{"formula": "trigonal V3SeI7", "sg": "P3m1, no. 156", "xc": "r2SCAN+rVV10", "volume of the conventional unit cell [Å³]": 339.7, "number of formula units Z": 1, "volume per atom [Å³]": 30.88}